Computed values

Calculations on the H-N pair (Hᵢ–N_O) in InGaZnO₄ [P2/m] (an ordered alloy) with r2SCAN meta-GGA (remark: N_O–H_i(+5) may not be converged) yield a metastable (4+/5+) defect level above the top of the valence band of -0.13 eV. Calculations on the H-Sn pair (Hᵢ–Sn_Ga) in wurtzite GaN with HSE06 hybrid DFT yield a metastable (+/2+) defect level above the top of the valence band of 2.56 eV, a metastable (+/2+) defect level below the bottom of the conduction band of 0.63 eV, a metastable (0/+) defect level above the top of the valence band of 1.63 eV and a metastable (0/+) defect level below the bottom of the conduction band of 1.57 eV.